Simulation summary

Ba2PuO3 in Cmc21 / r²SCAN / electron effective mass for density of states calculations 4.5 mₑ / effective density of states for electrons at room temperature 2.4e+20 cm^-3 / energy offset of the next same-spin conduction band 0.16 eV / mh* 37 mₑ / effective hole mass for density of states calculations 18 mₑ / effective density of states for holes at room temperature 1.9e+21 cm^-3